Computed values

hexagonal IrSb (space group P6_3/mmc, #194) / DFT-r2SCAN / unit-cell volume: 78.16 Å³ / number of atoms in the cell: 4
tetragonal Sr2CuTeO6 (space group I4/m, #87) / DFT-PBEsol / unit cell volume (20 atoms): 250.3 Å³ / volume per atom: 12.51 Å³
L12 Ni3Si / LAK / volume of the conventional unit cell: 43.24 Å³ / number of atoms in the cell: 4
rhombohedral AlSiSbN4 (space group R3, #146) / DFT-HSE06 / volume of the unit cell (hexagonal axes): 348.4 Å³ / number of formula units Z: 3
monoclinic Li2Sr2HfSe5 (space group C2/m, #12) / DFT-r2SCAN / volume of the unit cell: 490.2 Å³ / number of formula units Z: 2
hexagonal Mg4MnB10 (space group P6/mmm, #191) / DFT-r2SCAN / unit cell volume (15 atoms): 138.5 Å³ / volume per atom: 9.230 Å³
orthorhombic Mo2IrPt5 (space group Amm2, #38) / DFT-PBEsol / volume of the unit cell: 238.0 Å³ / number of atoms in the cell: 16
orthorhombic MgCdHg2Se4 (space group Pmm2, #25) / SCAN+rVV10 / unit cell volume (8 atoms): 223.2 Å³
monoclinic C5H8O3S2 (space group P2_1/c, #14) / PET-MAD-S 1.6+D3(BJ) (machine-learned potential) / unit cell volume (72 atoms): 799.1 Å³
hexagonal LiAgPb (space group P6_3/mmc, #194) / DFT-r2SCAN / unit cell volume (Z = 2): 128.0 Å³
monoclinic Ta2NbVO10 (space group Pm, #6) / DFT-PBE / conventional cell volume (14 atoms): 192.8 Å³
orthorhombic AgF2 / PBE+D3(BJ) / cell volume (12 atoms): 173.3 Å³
La2NiSn (space group Pnma) / MACE-MPA-0 (machine-learned potential) / volume of the unit cell (Z = 4): 452.1 Å³
rhombohedral Ga7P5Sb2 (space group R3m, #160) / GFN1-xTB (tight binding) / unit-cell volume (hexagonal axes, 42 atoms): 1017 Å³
CaSc2Zn3 (space group P4/mmm) / DFT-r2SCAN / unit cell volume: 120.9 Å³ / number of atoms in the cell: 6
trigonal CaSnWO6 (space group P312, #149) / DFT-HSE06 / cell volume V: 121.3 Å³ / number of atoms in the cell: 9
rhombohedral RbPt2Te3 (space group R-3m, #166) / r2SCAN+rVV10 / unit cell volume (hexagonal axes): 1103 Å³ / number of atoms in the cell: 36
tetragonal ZnS (space group P4_2/mnm, #136) / WC / unit cell volume (8 atoms): 165.8 Å³
tetragonal Mn3Rh4Ga (space group I4/mmm, #139) / DFT-r2SCAN / unit cell volume: 221.4 Å³ / number of formula units Z: 2
orthorhombic Ti3BO (space group Cmcm, #63) / DFT-PBEsol / unit cell volume (Z = 4): 224.2 Å³
tetragonal NiO (space group P4_2/mmc, #131) / DFT-PBE / cell volume V: 40.12 Å³ / number of atoms in the cell: 4
monoclinic Ag2Ga2GeO6 (space group C2/m, #12) / DFT-HSE06 / unit cell volume (22 atoms): 279.7 Å³
monoclinic NiAl5 (space group P2/m, #10) / DFT-r2SCAN / cell volume V: 86.93 Å³ / number of formula units Z: 1
rhombohedral HfPt2Se6 (space group R-3, #148) / r2SCAN+D3(BJ)-ATM / cell volume (hexagonal axes): 636.9 Å³ / number of atoms in the cell: 27 / volume per atom: 23.59 Å³